Calculated properties

[r2SCAN with HSE06 band edges] monoclinic CaH2P2O7 in C2/c, V_{H} defect, growth conditions most conducive to defect formation (remark: further charges may be stable): E_f(q = 0, EF = E_VBM) = 1.93 eV, E_f(q = -1, EF = E_VBM) = 3.76 eV
[r2SCAN+rVV10] tetragonal Hf5Bi4 in I4/m: d(log moment)/d(log volume) = 1.80, bulk modulus B = 63.6 GPa
[DFT (r2SCAN)] tetragonal Ba2PtGa7 in P-4m2: maximum ρλ over the transport axes = 36.5 ×10⁻¹⁶ Ω m²
[DFT (r2SCAN)] tetragonal Nb2WFe in P4/mmm: unscreened plasma energy of the conduction electrons = 5.85 eV, lowest principal unscreened plasma frequency = 5.79 eV, lowest plasmon energy = 22.09 eV, fraction of incident sunlight absorbed by an opaque specimen = 37 %, T_lum (film thickness 10 nm) = 14 %, spectral width of the indefinite-permittivity range = 0.00 eV
[DFT (r2SCAN)] tetragonal Co3Ni2 in P4/mmm: reflectance at 450 nm = 63 %, reflectance at 550 nm = 62 %, reflectance at 633 nm = 65 %, reflectance at 650 nm = 65 %
[DFT (r2SCAN)] orthorhombic TiCrMn in Imma: elastic shear modulus = 79.8 GPa, E-modulus = 201 GPa, Poisson's ratio σ = 0.26, calculated density = 6.42 g/cm3, bulk modulus B = 140 GPa, universal anisotropy index A^U = 0.26
[DFT (r2SCAN)] monoclinic Gd11Y5O24 in C2, (0 0 1) surface, top layer GdO2, then O, 2 Y, O, GdO2, GdO3 and GdY, from the bulk band edges: surface ionization potential (IP) = 5.07 eV
[DFT (r2SCAN)] Ti3NiIr2InAl2 in Amm2: V/N = 15.3 Å3/atom
[r2SCAN+U] Ba2PaWO6 in Fm-3m: first-neighbor distance r(W–O) = 2.11 Å, first-neighbor distance r(Pa–O) = 2.17 Å, first-neighbor distance r(Ba–O) = 3.03 Å
[DFT (r2SCAN)] VWC in P3m1: reflectance at 450 nm = 53 %, reflectance at 550 nm = 49 %, reflectance at 633 nm = 55 %, reflectance at 650 nm = 55 %
[DFT (r2SCAN)] tetragonal ScZr2Rh9 in P4/mmm: spectral width of the indefinite-permittivity range = 0.00 eV, mean imaginary part of the interband dielectric function from 800 to 2500 nm = 49
[hybrid DFT (HSE06)] cubic BaSrLaRuO6 in F-43m (remark: not the ground state; without LO-TO splitting): ω_max(Γ) = 802 cm⁻¹
[DFT (r2SCAN)] monoclinic Cs3Rb4AgF8 in C2/m: conduction-band effective mass at 23° from the normal to the (001) plane = 0.71 m_e, effective mass of electrons in the plane perpendicular to that direction = 0.64 m_e
[DFT (r2SCAN)] Ti6CrIr5 in Cmmm: per-atom electron population of the occupied Ti(3d) states = 2.8, DOS-weighted average of E − EF over occupied Ti 3d states = -3.06 eV, per-atom electron population of the occupied Cr(3d) states = 5.4, DOS-weighted average of E − EF over occupied Cr 3d states = -1.65 eV, per-atom electron population of the occupied Ir(5d) states = 7.9, DOS-weighted average of E − EF over occupied Ir 5d states = -4.06 eV
[r2SCAN+SOC] orthorhombic Ag2HgSnTe2Se2 in Fmm2, p-type carriers (remark: The undoped crystal's own electrons and holes change the coefficient by 10 μV/K or more up to 10¹⁹ per cm³ at 300 K, up to 10²⁰ at 600 K and up to 10²⁰ at 900 K, and the second set's often at heavier doping and lower temperature too. Those values, of which some even have their sign reversed, hang on the overlap, and on giving electrons and holes the same relaxation time. r2SCAN can close a real gap. HSE06 gives these bands a gap of 0.12 eV): peak thermoelectric power factor per relaxation time at 300 K = 12 ×10¹⁰ W/(m K² s), peak thermoelectric power factor per relaxation time at 600 K = 31 ×10¹⁰ W/(m K² s), peak thermoelectric power factor per relaxation time at 900 K = 47 ×10¹⁰ W/(m K² s)
[r2SCAN with HSE06's shift] a-Si0.72Ge0.21B0.07O1.965 (remark: a learned potential made the glass): calculated optical band gap Eg from the Tauc plot = 6.430 eV, refractive index n at λ = 633 nm = 1.487
[DD-RSH-CAM] monoclinic ordered GeSe0.5S0.5 in P21/m, Ga_{Ge} defect, Wyckoff 2e, x = 0.36, y = 0.25, z = 0.88: trap level Et − Ev (1+/0) = 0.50 eV, trap depth Ec − Et (1+/0) = 1.00 eV, trap level Et − Ev (0/1-) = 0.52 eV, trap depth Ec − Et (0/1-) = 0.98 eV
[DFT (PBEsol)] tetragonal WOs2Ni in P4/mmm: Debye characteristic temperature from elastic data = 434.3 K
[DFT (r2SCAN)] GdCuSnSe3 in Cmcm: per-atom electron population of the occupied Gd(5d) states = 1.9, per-atom electron population of the occupied Gd(4f) states = 7.1, centroid of the occupied Gd 4f PDOS (E_VBM = 0) = -5.08 eV, per-atom electron population of the occupied Cu(3d) states = 9.7, centroid of the occupied Cu 3d PDOS (E_VBM = 0) = -2.01 eV, per-atom electron population of the occupied Sn(5s) states = 1.9
[DFT (r2SCAN)] orthorhombic MgBeO2 in Pna21: energy above the ground-state hull = 103 meV atom⁻¹, energy of cohesion = 5.67 eV atom⁻¹, calculated density = 3.00 g/cm3
[a calculation of effective masses (r2SCAN on HSE06's structure, without spin-orbit coupling)] Mg3MoO6 in R-3: energy separation between the highest and second-highest valence bands at the VBM k-point = 0.31 eV
[DFT (r2SCAN)] orthorhombic WPd6Cu5 in Cmmm: L* value = 86, a* (CIELAB colour) = 0.00, b* = 3, C* (CIELAB color) = 3
[DFT (r2SCAN)] chalcopyrite CuBSe2, -1.5% biaxial strain parallel to (100): energy difference ΔE with respect to the unstrained lattice = 3.666 meV atom⁻¹, average of the two in-plane principal stresses (tension taken as positive) = -2.348 GPa
[PET-OMat-S (machine-learned potential)] tetragonal ordered Mg0.5Cd0.5Y3Al2 in P4/mmm, 2/2 superlattice: V/N = 24.5 Å3/atom